Calculated properties

Q: What does SevenNet-0 (machine-learned potential) give for V3CoGaTe8 in R3m?
A: The volume of the unit cell (hexagonal axes) is 989.6 Å³, the number of atoms in the cell is 39 and the volume per atom is 25.38 Å³.

Q: What does PBEsol give for rhombohedral Cd5S3SeTe in R3m, No. 160?
A: The volume of the unit cell (hexagonal axes, 30 atoms) is 817.4 Å³ and the volume per atom is 27.25 Å³.

Task: estimate the PBEsol result for triclinic ZnMgGeSeS3 in P1, No. 1.
Answer: volume of the unit cell 153.9 Å³ and number of atoms in the cell 7

Q: What does PBEsol give for rhombohedral MoZrC2 in R-3m, No. 166?
A: The volume of the unit cell (hexagonal axes) is 403.6 Å³, the number of formula units Z is 9 and the volume per atom is 11.21 Å³.

Q: What does PBEsol give for trigonal AuRh2 in P-3m1, No. 164?
A: The volume of the unit cell (3 atoms) is 44.03 Å³.

Q: What does PBEsol give for rhombohedral Zr2CP in R-3m, No. 166?
A: The volume of the unit cell (hexagonal axes, Z = 3) is 183.2 Å³.

Task: estimate the MACE-MPA-0 (machine-learned potential) result for orthorhombic Ga3In2Sb2As3 in Imm2, No. 44.
Answer: volume of the unit cell 570.4 Å³ and number of atoms in the cell 20

Q: What does LDA give for orthorhombic Ir3Mg in Imm2, No. 44?
A: The volume of the unit cell is 112.1 Å³ and the number of formula units Z is 2.

Q: What does HSE06 give for orthorhombic BeSiO3 in Ibca, No. 73?
A: The volume of the unit cell is 432.8 Å³ and the number of formula units Z is 8.

Q: What does LDA give for Mg5Cd2Se7 in Immm?
A: The volume of the unit cell (28 atoms) is 581.0 Å³.

Task: estimate the r²SCAN result for rhombohedral FeLa2NaO6 in R-3, No. 148.
Answer: volume of the unit cell (hexagonal axes, 30 atoms) 367.4 Å³

Task: estimate the optB88-vdW result for rhombohedral Cr3MoHf2 in R-3m, No. 166.
Answer: volume of the unit cell (hexagonal axes) 279.5 Å³, number of atoms in the cell 18 and volume per atom 15.53 Å³

Q: What does r²SCAN give for Sr2Pb5Cu2S8 in Cccm?
A: The volume of the unit cell is 1693 Å³ and the number of atoms in the cell is 68.

Task: estimate the PET-OMAD-S (machine-learned potential) result for trigonal Cu2Mg2Ba3As4 in P-3m1, No. 164.
Answer: volume of the unit cell 277.7 Å³ and number of formula units Z 1

Q: What does PBEsol give for monoclinic Sc6As2S in C2/m, No. 12?
A: The volume of the unit cell is 353.8 Å³ and the number of formula units Z is 2.

Q: What does PBEsol give for rhombohedral Ga7P2As4Sb in R3m, No. 160?
A: The volume of the unit cell (hexagonal axes, 42 atoms) is 954.1 Å³.